Y$_{8}$C$_{3}$O (#166) was studied in rev-vdW-DF2, where its barrier height for layer gliding equals 11.04 meV/Å^2 and its interlayer sliding barrier (at the harder gap if there are two) equals 11.04 meV/Å^2.
Cs2BH4 (P21/m) was studied in r2SCAN+rVV10, where its barrier height for layer gliding equals 0.25 meV/Å^2 and its interlayer sliding barrier (at the harder gap if there are two) equals 0.25 meV/Å^2.
InSbTe$_{3}$ (#36) was studied in r2SCAN+rVV10, where its barrier height for layer gliding equals 2.72 meV/Å^2 and its interlayer sliding barrier (at the harder gap if there are two) equals 2.72 meV/Å^2.
CoGaS$_{3}$ (#150) was studied in r2SCAN+rVV10, where its barrier height for layer gliding equals 0.18 meV/Å^2 and its interlayer sliding barrier (at the harder gap if there are two) equals 0.48 meV/Å^2.
Within r2SCAN+D4, 1T-HfSe$_{2}$ (#164) is found to have a barrier height for layer gliding of 1.80 meV/Å^2 and an interlayer sliding barrier (at the harder gap if there are two) of 1.80 meV/Å^2.
Dy$_{3}$P$_{2}$ (#164) was studied in rev-vdW-DF2, where its barrier height for layer gliding equals 13.08 meV/Å^2 and its interlayer sliding barrier (at the harder gap if there are two) equals 13.08 meV/Å^2.
Within r2SCAN+rVV10, SnSe3 (P21/m) is found to have a barrier height for layer gliding of 29.04 meV/Å^2 and an interlayer sliding barrier (at the harder gap if there are two) of 29.04 meV/Å^2.
Ta$_{5}$Se$_{2}$ (#139) was studied in r2SCAN+rVV10, where its barrier height for layer gliding equals 8.02 meV/Å^2 and its interlayer sliding barrier (at the harder gap if there are two) equals 8.02 meV/Å^2.